DFT results

InPuSn2Cl8 in P-1
functional: r²SCAN+U
E_hull: 57 meV atom⁻¹
volumetric mass density: 3.78 g/cm³

KThP3O10 in P212121
functional: DFT (r2SCAN)
E_hull: 0.0 meV atom⁻¹
atomization energy per atom: 5.85 eV per atom
volumetric mass density: 4.11 g/cm³
ΔH_f (incl. SOC): -2.829 eV per atom

NaCdF4 in P21/c
functional: DFT (r2SCAN)
E_hull: 61 meV atom⁻¹
atomization energy per atom: 3.12 eV per atom
volumetric mass density: 3.98 g/cm³

BiVO4 in C2/c
functional: DFT (r2SCAN)
E_hull: 76 meV atom⁻¹
atomization energy per atom: 5.09 eV per atom
volumetric mass density: 5.91 g/cm³
ΔH_f (incl. SOC): -1.952 eV per atom
measured: density 6.95 g/cm³ (clinobisvanite)

CsTlCoCl6 in C2
functional: r²SCAN+U+rVV10
E_hull: 40 meV atom⁻¹
volumetric mass density: 3.53 g/cm³
ΔH_f (incl. SOC): -1.246 eV per atom

K3TlP2O7 in C2221
functional: DFT (r2SCAN)
E_hull: 13 meV atom⁻¹
atomization energy per atom: 4.69 eV per atom
volumetric mass density: 3.75 g/cm³
ΔH_f (incl. SOC): -2.268 eV per atom

NaLi3Zr2S6 in C2/m
functional: DFT (r2SCAN)
E_hull: 42 meV atom⁻¹
atomization energy per atom: 4.60 eV per atom
volumetric mass density: 3.07 g/cm³

CsCmGeS4 in P212121
functional: r²SCAN+rVV10
E_hull: 0.0 meV atom⁻¹
atomization energy per atom: 4.50 eV per atom
volumetric mass density: 4.98 g/cm³
M_tot: 0.00 μB per formula unit
ΔH_f (incl. SOC): -1.449 eV per atom

CsCaGaTe3 in Cmcm
functional: r²SCAN+rVV10
E_hull: 38 meV atom⁻¹
atomization energy per atom: 3.46 eV per atom
volumetric mass density: 4.67 g/cm³
ΔH_f (incl. SOC): -1.195 eV per atom

Ba2NpTiO6 in Fm-3m
functional: r²SCAN+U
E_hull: 13 meV atom⁻¹
volumetric mass density: 7.31 g/cm³

Cr3Ti4(PO4)6 in P-1
functional: r²SCAN+U
E_hull: 21 meV atom⁻¹
volumetric mass density: 3.55 g/cm³

BaCaMoF7 in P21/c
functional: r²SCAN+U
E_hull: 24 meV atom⁻¹
volumetric mass density: 4.47 g/cm³

TlAg2ICl2 in P21/m
functional: r²SCAN+rVV10
E_hull: 26 meV atom⁻¹
atomization energy per atom: 2.83 eV per atom
volumetric mass density: 6.14 g/cm³
ΔH_f (incl. SOC): -0.663 eV per atom

Na2Pb3NpS6 in C2/m
functional: r²SCAN+rVV10
E_hull: 6 meV atom⁻¹
atomization energy per atom: 4.10 eV per atom
volumetric mass density: 6.20 g/cm³
ΔH_f (incl. SOC): -1.121 eV per atom

HfTiI6 in C2/m
functional: r²SCAN+U+rVV10
E_hull: 0.0 meV atom⁻¹
volumetric mass density: 5.38 g/cm³
ΔH_f (incl. SOC): -1.017 eV per atom

Na5AmNbP4 in Cc
functional: DFT (r2SCAN)
E_hull: 22 meV atom⁻¹
atomization energy per atom: 3.26 eV per atom
volumetric mass density: 3.56 g/cm³
ΔH_f (incl. SOC): -0.746 eV per atom

Bi3GaTe6 in Cmc21
functional: r²SCAN+rVV10
E_hull: 108 meV atom⁻¹
atomization energy per atom: 2.76 eV per atom
volumetric mass density: 7.13 g/cm³
ΔH_f (incl. SOC): -0.125 eV per atom

Fr2NaGdBr6 in Fm-3m
functional: r²SCAN+rVV10
E_hull: 0.0 meV atom⁻¹
volumetric mass density: 5.08 g/cm³
ΔH_f (incl. SOC): -2.070 eV per atom

C17H15BrO3 in P-1
functional: r²SCAN+rVV10
E_hull: 243 meV atom⁻¹
atomization energy per atom: 5.02 eV per atom
volumetric mass density: 1.67 g/cm³

Na3La3SnS8 in R-3m
functional: r²SCAN+rVV10
E_hull: 71 meV atom⁻¹
atomization energy per atom: 4.72 eV per atom
volumetric mass density: 3.70 g/cm³
ΔH_f (incl. SOC): -1.772 eV per atom

Na2Sc2TcO6 in C2/m
functional: DFT (r2SCAN)
E_hull: 37 meV atom⁻¹
atomization energy per atom: 5.75 eV per atom
volumetric mass density: 3.97 g/cm³

Fr2ZrAg2Po4 in C222
functional: r²SCAN+rVV10
E_hull: 0.0 meV atom⁻¹
volumetric mass density: 7.49 g/cm³
ΔH_f (incl. SOC): -0.625 eV per atom

C18H13BrS in P-1
functional: r²SCAN+rVV10
E_hull: 165 meV atom⁻¹
atomization energy per atom: 5.23 eV per atom
volumetric mass density: 1.69 g/cm³

BeInAlS4 in I-4
functional: DFT (r2SCAN)
E_hull: 9 meV atom⁻¹
atomization energy per atom: 4.15 eV per atom
volumetric mass density: 3.15 g/cm³

Lu4Po3S4 in C2/m
functional: r²SCAN+rVV10
E_hull: 6 meV atom⁻¹
atomization energy per atom: 5.23 eV per atom
volumetric mass density: 8.27 g/cm³
ΔH_f (incl. SOC): -1.724 eV per atom

Fr5HF4 in I4/m
functional: r²SCAN+rVV10
E_hull: 1 meV atom⁻¹
volumetric mass density: 6.85 g/cm³
ΔH_f (incl. SOC): -2.311 eV per atom

PbZrO3 in Imma
functional: DFT (r2SCAN)
E_hull: 47 meV atom⁻¹
atomization energy per atom: 6.10 eV per atom
volumetric mass density: 8.13 g/cm³
ΔH_f (incl. SOC): -2.631 eV per atom
measured: PbZrO3 (Pbam): density 8.3 g/cm³

AuCrS2 in R-3m
functional: DFT (r2SCAN)
E_hull: 0.0 meV atom⁻¹
atomization energy per atom: 3.96 eV per atom
volumetric mass density: 6.74 g/cm³
ΔH_f (incl. SOC): -0.747 eV per atom

SbPoCl in P3m1
functional: r²SCAN+rVV10
E_hull: 0.0 meV atom⁻¹
atomization energy per atom: 2.70 eV per atom
volumetric mass density: 6.40 g/cm³
ΔH_f (incl. SOC): -0.475 eV per atom

CsGaNpBr6 in P312
functional: r²SCAN+rVV10
E_hull: 174 meV atom⁻¹
atomization energy per atom: 3.44 eV per atom
volumetric mass density: 4.14 g/cm³
ΔH_f (incl. SOC): -1.478 eV per atom

Cu5SbCl12 in C2/m
functional: r²SCAN+rVV10
E_hull: 47 meV atom⁻¹
atomization energy per atom: 2.98 eV per atom
volumetric mass density: 3.62 g/cm³
ΔH_f (incl. SOC): -0.805 eV per atom

Pu(PO4)F in Pnma
functional: r²SCAN+U
E_hull: 0.0 meV atom⁻¹
volumetric mass density: 6.29 g/cm³